[r²SCAN with HSE06 band edges] Bi6ZnO15P2 (C2), Fe atom occupying a Zn lattice site (Fe_Zn): ZPL energy for hole capture by the 0 charge state = 2.79 eV, relaxation energy for hole capture in charge state 0 = 0.96 eV, ⟨ħω⟩ (h⁺ capture, initial q = 0) = 60 meV, classical nonradiative hole-trapping barrier (defect charge 0 before capture) = 0.86 eV, peak emission energy E_em for hole capture at charge 0 (if radiative) = 1.82 eV, full width at half maximum of the emission band at 300 K for hole capture at charge 0 = 0.62 eV
[HSE06] Hg2PoTe (P4/mmm), +3% uniaxial strain along [110]: V/N = 29.7 A^3/atom
[r²SCAN+SOC] Au2BaSiSe3S (P1) (remark: The undoped crystal's own electrons and holes change the coefficient by 10 μV/K or more up to 10¹⁸ per cm³ at 900 K, and the second set's often at heavier doping and lower temperature too. Those values hang on the gap, and on giving electrons and holes the same relaxation time. r2SCAN usually makes a gap too narrow. HSE06 gives these bands a gap of 1.41 eV): intrinsic electrical conductivity in the most conductive direction divided by the relaxation time at 600 K = 0.00027 ×10¹⁸ per Ω m s, intrinsic electrical conductivity in the most conductive direction divided by the relaxation time at 900 K = 0.011 ×10¹⁸ per Ω m s, intrinsic conductivity per relaxation time σ/τ at 600 K along the second most conductive axis = 0.00020 ×10¹⁸ per Ω m s, intrinsic conductivity per relaxation time σ/τ at 900 K along the second most conductive axis = 0.0087 ×10¹⁸ per Ω m s, lowest principal conductivity over scattering time at 600 K without doping = 0.00018 ×10¹⁸ per Ω m s, lowest principal conductivity over scattering time at 900 K without doping = 0.0078 ×10¹⁸ per Ω m s
[HSE06] Ge2Si2IBr (P2/m): theoretical lowest direct bandgap = 1.37 eV, theoretical energy gap including spin-orbit interaction = 1.24 eV
[r²SCAN+U] PbV2P4O14 (P-1): elastic constant C44 = 48.0 GPa, elastic constant C55 = 62.5 GPa, elastic constant C66 = 34.5 GPa, elastic constant C14 = -0.7 GPa, elastic constant C15 = -21.0 GPa, elastic constant C16 = 11.6 GPa
[r²SCAN] CdCa2P2 (Cmc2_1): powder d_eff = 9.12 pm/V, maximum second-order NLO coefficient d for co-polarized fundamental and SH waves = 14.8 pm/V, Miller δ = 0.023 pm/V
[r²SCAN+rVV10 and r²SCAN] SnCaSr2Se4 (P2/m): Frohlich coupling strength for holes = 2.29, hole polaron binding energy = 50 meV, m_pol (holes) = 0.99 m_0, averaged LO-phonon energy E_LO = 21 meV
[r²SCAN] Ir5NiV6 (P2/m): V 3d partial density of states at the Fermi level per eV per V atom = 1.05, Ni 3d partial density of states at the Fermi level per eV per Ni atom = 0.42, Ir 5d partial density of states at the Fermi level per eV per Ir atom = 0.35
[M08-HX] KCP (Cc): theoretical E_gap = 6.27 eV
[r²SCAN with HSE06 band edges] GeTa2O6 (Cc), Cl atom occupying an O lattice site (Cl_O), at (0.42, 0.42, 0.08), Wyckoff 4a: number of singly occupied orbitals in the +1 charge state = 0.00, number of singly occupied orbitals in the 0 charge state = 1, number of singly occupied orbitals in the -1 charge state = 0.00
[r²SCAN] Pd3Cr (I4/mmm): distance between the nearest chromium and palladium atoms = 2.75 Å, smallest palladium–palladium separation d_min = 2.75 Å
[r²SCAN] Al2IrRhCo2Mn2 (P-4m2): maximum ρλ over the transport axes = 25.0 ×10⁻¹⁶ Ω m², current spin polarisation P = 21 %
[PBEsol] In5AgNi2Pd2 (P3m1): formation enthalpy = -0.26 eV per atom
[LDA] Hf3TiC4 (Cmmm): formation enthalpy = -0.97 eV per atom
[r²SCAN+U] FeP2O7 (Cc): m_e* = 15.00 m_0
[r²SCAN] PbLiP3O9 (P-1) (remark: without LO-TO splitting): highest-frequency Γ mode without LO–TO splitting = 1288 cm⁻¹
[r²SCAN] HgAg2SiSe2S2 (110) (Pmn2_1): surface energy = 0.16 J/m2
[r²SCAN] Ga5AuY (P4/mmm): CIELAB lightness L* = 85, CIELAB red-green coordinate a* = -3, b* (CIELAB color) = 0.00, chroma (C*_ab) = 3
[r²SCAN+rVV10] La5CaTe6 (001) (C2/m), CaLa2 termination above 3 Te: work function Φ = 3.26 eV
[r²SCAN] Sr6Mg7H26 (C2/m), (010) surface, ending in half a plane of Mg2H16 over Sr6Mg5H10: Mg surface-atom displacement along the outward normal, referenced to the slab center = 0.17 Å
[r²SCAN+rVV10] amorphous Ta50Ti35Bi15 oxide (remark: a learned potential made the glass): harmonic phonon specific heat at 100 K = 0.145 J/(g K), harmonic phonon specific heat at 150 K = 0.215 J/(g K), harmonic phonon specific heat at 200 K = 0.269 J/(g K), harmonic phonon specific heat at 250 K = 0.310 J/(g K), harmonic phonon specific heat at 300 K = 0.340 J/(g K), harmonic phonon specific heat at 400 K = 0.380 J/(g K)
[HSE06] Hf3ScTi4As4 (I4mm), on the lattice of Hf3ScTi4P4: theoretical E_gap = 0.00 eV
[r²SCAN+rVV10] α-MoGe2 (100)/hexagonal BN (0001) (remark: this method failed a lab check: work of separation): interfacial work of separation = 0.36 J/m2
[r²SCAN] Y2SiAs (Cmcm): formation enthalpy = -1.32 eV per atom